Ca2Cu3AlSn4 (P-4m2) was studied in r2SCAN, where its cell volume (10 atoms) equals 216.3 Å³ and its volume per atom equals 21.63 Å³.

open-framework Si (Si24) (Cmcm) was studied in LDA, where its unit cell volume (24 atoms) equals 505.3 Å³ and its volume per atom equals 21.05 Å³.

Within PBE+D3(BJ), Hg2ZnS2Se (I-4m2) is found to have a volume of the unit cell of 296.1 Å³ and a number of formula units Z of 2.

antiperovskite Ti3InN was studied in PBEsol, where its unit cell volume equals 71.45 Å³ and its number of atoms in the cell equals 5.

InSbTe3 (R3m) was studied in vdW-DF3-opt2, where its unit-cell volume (hexagonal axes) equals 475.7 Å³ and its number of formula units Z equals 3.

KHg2AlS4 (I222) was studied in r2SCAN, where its unit cell volume (16 atoms) equals 418.2 Å³ and its volume per atom equals 26.14 Å³.

Within r2SCAN, Zn7InCrSn3ON11 (Pmn21) is found to have a unit-cell volume (48 atoms) of 614.9 Å³.

Within r2SCAN+D4, AlGeSe3 (P-31m) is found to have a unit cell volume of 236.3 Å³ and a number of formula units Z of 2.

Within PET-OMAD-S (machine-learned potential), BaCaLa2Rh (P4/mmm) is found to have a cell volume V (5 atoms) of 180.7 Å³ and a volume per atom of 36.14 Å³.

BeOsSn (I4mm) was studied in MACE-MPA-0 (machine-learned potential), where its unit cell volume (Z = 2) equals 85.88 Å³ and its volume per atom equals 14.31 Å³.

Within MACE-MPA-0+D3(BJ) (machine-learned potential), TiSnS2Se2 (P3m1) is found to have a unit cell volume of 133.6 Å³, a number of formula units Z of 1 and a volume per atom of 22.27 Å³.

Hf2Sn2O (P-3m1) was studied in HISS, where its unit cell volume equals 99.04 Å³ and its number of formula units Z equals 1.

ScLaSi2 (Amm2) was studied in PBEsol, where its unit cell volume (8 atoms) equals 172.9 Å³ and its volume per atom equals 21.61 Å³.

HfPdMnGa (F-43m) was studied in MACE-MPA-0 (machine-learned potential), where its volume of the conventional unit cell (Z = 4) equals 252.0 Å³.

Within r2SCAN, Si19C4 (I-43m) is found to have a volume of the unit cell (46 atoms) of 801.3 Å³.

Within r2SCAN+rVV10, NaInSe2 (R-3m) is found to have a volume of the unit cell (hexagonal axes, Z = 3) of 283.8 Å³ and a volume per atom of 23.65 Å³.

Within SevenNet-l3i5 (machine-learned potential), InAlO3 (Cm) is found to have a volume of the conventional unit cell (20 atoms) of 236.4 Å³.

Within SevenNet-0 (machine-learned potential), orthorhombic NiGe (Pnma) is found to have a conventional cell volume (8 atoms) of 109.2 Å³.

ZnHgSe2 (P-4m2) was studied in Stillinger-Weber (force field), where its cell volume V equals 101.3 Å³ and its number of formula units Z equals 1.

GeSiO4 (C2) was studied in PBEsol, where its unit cell volume (24 atoms) equals 374.4 Å³.

Within r2SCAN+rVV10, LiF·2H2O (C2) is found to have a conventional cell volume (Z = 2) of 121.4 Å³.

CsYSSe (R3m) was studied in HSE06, where its unit cell volume (hexagonal axes, Z = 3) equals 369.1 Å³.

Within PBEsol, CuInO2 (P3m1) is found to have a conventional cell volume of 54.49 Å³ and a number of atoms in the cell of 4.

Within HSE06, YScAl2Ge2 (Pm) is found to have a conventional cell volume of 114.8 Å³ and a number of formula units Z of 1.

Y2PdRh (P4/mmm) was studied in rev-vdW-DF2, where its unit cell volume equals 81.79 Å³ and its number of atoms in the cell equals 4.

Within r2SCAN, Fe8AuAl (R3m) is found to have a conventional cell volume (hexagonal axes, Z = 3) of 376.2 Å³ and a volume per atom of 12.54 Å³.

Within HSE06, Ni3WB4 (Cm) is found to have a unit-cell volume of 138.8 Å³, a number of atoms in the cell of 16 and a volume per atom of 8.672 Å³.

Ni3Co4Ga (P4/mmm) was studied in PET-OMat-S (machine-learned potential), where its volume of the unit cell (Z = 1) equals 89.75 Å³.

Cs2Bi2Al2O7 (P-3m1) was studied in r2SCAN, where its conventional cell volume equals 260.9 Å³ and its number of atoms in the cell equals 13.

Within r2SCAN, W2MnRuP4 (Pc) is found to have a volume of the unit cell of 227.7 Å³, a number of formula units Z of 2 and a volume per atom of 14.23 Å³.

LaIn2 (Imma) was studied in r2SCAN, where its volume of the conventional unit cell equals 341.7 Å³ and its number of atoms in the cell equals 12.

Co2STe (P-4m2) was studied in PET-OMat-S (machine-learned potential), where its unit cell volume equals 72.23 Å³, its number of formula units Z equals 1 and its volume per atom equals 18.06 Å³.